Calculated properties

## La21Cr8Sn7C12 in R3m
DFT-r2SCAN results
μ_0M: 0.012 T
spin polarization of the density of states at the Fermi level: -40 %

## orthorhombic ZnMgCs₂Sb₂ in Ibam, #72
r2SCAN+rVV10 results
Mg quadrupolar coupling constant C_Q (absolute value): 1.79 MHz
highest NQR transition frequency for Mg: 0.490 MHz
Zn-site V_zz: 0.54 ×10²¹ V/m²
(V_xx − V_yy)/V_zz at the Zn site: 0.65
Zn quadrupolar coupling constant C_Q (absolute value): 1.59 MHz
highest NQR transition frequency for Zn: 0.445 MHz

## Sr2BiCmO6 in P21/c
DFT-r2SCAN results
Cm-site μ_spin magnitude (incl. SO coupling): 6.08 μB

## cubic BaF₂(110) grown on tetragonal ZrO₂(100), fit 2
r2SCAN+rVV10 results
work of interfacial separation: 0.980 J m⁻²
shortest interatomic distance across the interface: 2.07 Å
dipole potential step across the interface: -1.07 eV

## triclinic MgP₄O₆Cl₁₀ in P-1, #2
r2SCAN+rVV10 results
bulk modulus B_0: 10 GPa

## yttrium gallium garnet (YGG), native O interstitial, growth conditions most conducive to defect formation
r2SCAN with HSE06 band edges results
remark: further charges may be stable
E_f(q = +2, E_F = E_VBM): 1.64 eV
E_f(q = +1, E_F = E_VBM): 1.93 eV
E_f(q = 0, E_F = E_VBM): 3.14 eV
E_f(q = -1, E_F = E_VBM): 6.60 eV
E_f(q = -2, E_F = E_VBM): 9.94 eV

## orthorhombic CH₇ClCuN₂O₆ in Pnma, #62
r2SCAN+rVV10 results
bulk modulus B_0: 22 GPa

## cubic TiN(100) grown on trigonal CaCd₂Sb₂(10-11)
r2SCAN+rVV10 results
remark: this method failed a lab check: work of separation
work of interfacial separation: 0.651 J m⁻²

## Ba3SrPb2S8 in C2
DFT-PBEsol results
enthalpy of formation: -1.30 eV per atom

## HfMoP in P-62m
WC results
enthalpy of formation: -1.04 eV per atom

## orthorhombic yttrium oxytungstate in P2₁2₁2₁, #19
DFT-r2SCAN results
elastic tensor component C11: 249 GPa
elastic tensor component C12: 105 GPa
elastic tensor component C13: 109 GPa
elastic tensor component C22: 242 GPa
elastic tensor component C23: 95.7 GPa
elastic tensor component C33: 226 GPa

## orthorhombic InIrSc₂O₈ in Cmmm, #65, neutral Ir-on-Sc antisite, 24-atom supercell, elemental reference states
DFT-PBEsol results
defect formation enthalpy ΔH_f: 5.92 eV

## Sc3MgS in Pm-3m
DFT-r2SCAN results
enthalpy of formation: -0.79 eV per atom

## Fe4Sb2O9 in Pbam, temperature: 300
Boltzmann equation in PET-OMat, on a structure that the potential relaxed and DFT didn't results
remark: without scattering by spins
mean phonon thermal conductivity κ_ph at 300 K from the Peierls-Boltzmann equation with a learned interatomic potential: 4.81 W/m-K
κ_ph at 300 K along the most thermally conductive direction, from the BTE using a machine learning potential (MLP): 5.28 W/m-K
lowest principal lattice thermal conductivity (LTC) at 300 K from a phonon BTE calculation with a machine learning potential (MLP): 3.96 W/m-K
ratio of κ_L along the most conductive direction to that along the least conductive at 300 K (Boltzmann transport, ML interatomic potential): 1.33
directionally averaged lattice thermal conductivity κ_L of the isotopically pure crystal at 300 K from the phonon BTE with an ML potential: 4.82 W/m-K
BTE-calculated a-axis lattice thermal conductivity κ_L at T = 300 K using a machine learning potential (MLP): 3.96 W/m-K

## hexagonal Sn₅RhLa₃ in P-62m, #189
DFT-r2SCAN results
La-site V_zz: 2.10 ×10²¹ V/m²
(V_xx − V_yy)/V_zz at the La site: 0.23
La quadrupolar coupling constant C_Q (absolute value): 10.5 MHz
highest NQR transition frequency for La: 2.23 MHz
Rh-site V_zz: 1.03 ×10²¹ V/m²
(V_xx − V_yy)/V_zz at the Rh site: 0.00

## tetragonal AgBaLiGeS₄ in I-4, #82
DFT-r2SCAN results
Ge 4p orbital occupancy per atom: 2.2
S 3p orbital occupancy per atom: 5.0
band center ε_3p − E_VBM of occupied S states: -2.71 eV

## tetragonal HgAg₂SiS₄ in I-42m, #121, substitutional F on the S site, growth conditions most conducive to defect formation
r2SCAN with HSE06 band edges results
E_form (E_F at midgap): 0.64 eV

## rhombohedral Fe₉W₂Nb in R-3m, #166
DFT-r2SCAN results
enthalpy of formation: 0.17 eV per atom

## triclinic La₅LiSi₄ON₁₀ in P1, #1
DFT-HSE06 results
calculated direct band gap: 3.48 eV
calculated band gap with SOC: 3.42 eV

## rhombohedral ZnIr₂Y₄ in R-3m, #166
DFT-r2SCAN results
Fermi-level DOS including spin-orbit effects: 0.66 per eV per atom
E_coh with spin-orbit coupling: 5.06 eV per atom

## tetragonal ZnNiCaSi₂ in I-4m2, #119, (001) surface, outermost layer half a plane of Si, subsurface NiZn
DFT-r2SCAN results
electron work function: 4.70 eV

## tetragonal CuNi₆W in P4/mmm, #123
DFT-r2SCAN results
intraband plasma frequency: 2.89 eV
Fermi velocity v_F (rms): 2.46 ×10⁵ m/s
ρλ: 17.2 ×10⁻¹⁶ Ω m²
minimum unscreened plasma frequency: 2.16 eV
highest plasma frequency ω_p in any direction: 3.19 eV
product of resistivity and electron mean free path along the most favourable axis: 15.1 ×10⁻¹⁶ Ω m²

## triclinic C₂₄H₂₂N₄O₈S₂ in P-1, #2
DFT-HSE06 results
calculated direct band gap: 3.48 eV
calculated band gap with SOC: 3.47 eV

## triclinic C₁₆H₁₁FO₄ in P-1, #2
r2SCAN+rVV10 results
electron effective mass at 8° from the normal to the bc plane: 1.2 m0
electron effective mass at 8° from the b axis: 10 m0
effective electron mass at 2° to the ab-plane normal: 48 m0